Computed values

crystal & symmetry & functional & atomic volume [A^3/atom] \\
\hline
InSi$_{3}$C$_{3}$N & Pm, No. 6 & DFT-r2SCAN & 11.3 \\